When Ca2Pt3Ge4 (Cmce) is calculated with DFT (r2SCAN), the number of electrons in occupied 5d states per Pt atom is 9.0, the platinum 5d band centre (filled states only, Fermi level at zero) is -4.10 eV, the number of electrons in occupied 4s states per Ge atom is 1.6, the germanium 4s band centre (filled states only, Fermi level at zero) is -8.93 eV, the number of electrons in occupied 4p states per Ge atom is 3.0 and the germanium 4p band centre (filled states only, Fermi level at zero) is -3.67 eV.

When Cs2AgPdCl5 (P4/mmm, tetragonal) is calculated with r2SCAN+rVV10, the number of electrons in occupied 5p states per Cs atom is 6.0, the cesium 5p band centre (filled states only, valence band top at zero) is -7.19 eV, the number of electrons in occupied 4d states per Ag atom is 9.8, the silver 4d band centre (filled states only, valence band top at zero) is -2.61 eV, the number of electrons in occupied 4d states per Pd atom is 8.8 and the palladium 4d band centre (filled states only, valence band top at zero) is -1.87 eV.

When Cs2HgZnF6 (Fm-3m, cubic) is calculated with DFT (r2SCAN), the number of electrons in occupied 5p states per Cs atom is 6.0, the cesium 5p band centre (filled states only, valence band top at zero) is -5.34 eV, the number of electrons in occupied 5d states per Hg atom is 9.9, the mercury 5d band centre (filled states only, valence band top at zero) is -4.34 eV, the number of electrons in occupied 3d states per Zn atom is 9.9 and the zinc 3d band centre (filled states only, valence band top at zero) is -3.40 eV.

We ran DFT (r2SCAN) on Rb2TlAsF6 (R3, rhombohedral) and found that its number of electrons in occupied 4s states per As atom is 1.6, its arsenic 4s band centre (filled states only, valence band top at zero) is -7.49 eV, its number of electrons in occupied 4p states per As atom is 1.3, its arsenic 4p band centre (filled states only, valence band top at zero) is -5.18 eV, its number of electrons in occupied 2p states per F atom is 5.6 and its fluorine 2p band centre (filled states only, valence band top at zero) is -3.54 eV.

When GdAuAl4Ge2 (R-3m, rhombohedral) is calculated with DFT (r2SCAN), the number of electrons in occupied 3p states per Al atom is 2.0, the aluminum 3p band centre (filled states only, Fermi level at zero) is -4.55 eV, the number of electrons in occupied 4s states per Ge atom is 1.3, the germanium 4s band centre (filled states only, Fermi level at zero) is -9.40 eV, the number of electrons in occupied 4p states per Ge atom is 3.2 and the germanium 4p band centre (filled states only, Fermi level at zero) is -3.37 eV.

When AuV2O6 (C2/c, monoclinic) is calculated with r2SCAN+U, the number of electrons in occupied 5d states per Au atom is 9.0, the gold 5d band centre (filled states only, valence band top at zero) is -3.72 eV, the number of electrons in occupied 3d states per V atom is 2.9, the vanadium 3d band centre (filled states only, valence band top at zero) is -4.81 eV, the number of electrons in occupied 2p states per O atom is 4.8 and the oxygen 2p band centre (filled states only, valence band top at zero) is -4.15 eV.

When NiRh2Cu6 (P-1, triclinic) is calculated with DFT (r2SCAN), the number of electrons in occupied 3d states per Ni atom is 8.9, the nickel 3d band centre (filled states only, Fermi level at zero) is -1.54 eV, the number of electrons in occupied 4d states per Rh atom is 8.5, the rhodium 4d band centre (filled states only, Fermi level at zero) is -2.65 eV, the number of electrons in occupied 3d states per Cu atom is 9.8 and the copper 3d band centre (filled states only, Fermi level at zero) is -2.81 eV.

We ran DFT (r2SCAN) on Mg3PdAu2Ga3 (P-62m) and found that its number of electrons in occupied 4d states per Pd atom is 9.3, its palladium 4d band centre (filled states only, Fermi level at zero) is -3.80 eV, its number of electrons in occupied 5d states per Au atom is 9.7, its gold 5d band centre (filled states only, Fermi level at zero) is -5.32 eV, its number of electrons in occupied 4s states per Ga atom is 1.4 and its gallium 4s band centre (filled states only, Fermi level at zero) is -6.39 eV.

We ran DFT (r2SCAN) on V4Ga5Al (P4/m) and found that its number of electrons in occupied 3d states per V atom is 4.0, its vanadium 3d band centre (filled states only, Fermi level at zero) is -1.76 eV, its number of electrons in occupied 4s states per Ga atom is 1.0, its gallium 4s band centre (filled states only, Fermi level at zero) is -7.20 eV, its number of electrons in occupied 4p states per Ga atom is 2.3 and its gallium 4p band centre (filled states only, Fermi level at zero) is -4.17 eV.

We ran r2SCAN+rVV10 on NaCHN4·H2O (Pmma, orthorhombic) and found that its number of electrons in occupied 1s states per H atom is 0.5 and its hydrogen 1s band centre (filled states only, valence band top at zero) is -6.07 eV.

When La2IrSi (Amm2, orthorhombic) is calculated with DFT (r2SCAN), the number of electrons in occupied 3p states per Si atom is 2.9 and the silicon 3p band centre (filled states only, Fermi level at zero) is -2.48 eV.

When Hf3Co2Cu (Cmmm) is calculated with DFT (r2SCAN), the number of electrons in occupied 5d states per Hf atom is 3.2, the hafnium 5d band centre (filled states only, Fermi level at zero) is -2.50 eV, the number of electrons in occupied 3d states per Co atom is 7.7, the cobalt 3d band centre (filled states only, Fermi level at zero) is -2.52 eV, the number of electrons in occupied 3d states per Cu atom is 9.6 and the copper 3d band centre (filled states only, Fermi level at zero) is -3.59 eV.

When Ta5NbMo6 (Immm, orthorhombic) is calculated with DFT (r2SCAN), the number of electrons in occupied 5d states per Ta atom is 3.9, the tantalum 5d band centre (filled states only, Fermi level at zero) is -2.06 eV, the number of electrons in occupied 4d states per Nb atom is 4.2, the niobium 4d band centre (filled states only, Fermi level at zero) is -2.06 eV, the number of electrons in occupied 4d states per Mo atom is 5.3 and the molybdenum 4d band centre (filled states only, Fermi level at zero) is -1.98 eV.

We ran r2SCAN+rVV10 on C8H6Br2CuN2 (C2/m, monoclinic) and found that its number of electrons in occupied 1s states per H atom is 0.7, its hydrogen 1s band centre (filled states only, valence band top at zero) is -6.12 eV, its number of electrons in occupied 4p states per Br atom is 5.6 and its bromine 4p band centre (filled states only, valence band top at zero) is -1.32 eV.

When V4MoSn (Cmmm, orthorhombic) is calculated with DFT (r2SCAN), the number of electrons in occupied 3d states per V atom is 4.0, the vanadium 3d band centre (filled states only, Fermi level at zero) is -1.59 eV, the number of electrons in occupied 4d states per Mo atom is 5.4, the molybdenum 4d band centre (filled states only, Fermi level at zero) is -2.22 eV, the number of electrons in occupied 5s states per Sn atom is 1.3 and the tin 5s band centre (filled states only, Fermi level at zero) is -8.78 eV.

We ran r2SCAN+rVV10 on Cr4SnTe8 (R-3m, rhombohedral) and found that its number of electrons in occupied 3d states per Cr atom is 4.9, its chromium 3d band centre (filled states only, Fermi level at zero) is -1.92 eV, its number of electrons in occupied 5s states per Sn atom is 1.8, its tin 5s band centre (filled states only, Fermi level at zero) is -6.40 eV, its number of electrons in occupied 5p states per Sn atom is 1.9 and its number of electrons in occupied 5s states per Te atom is 1.8.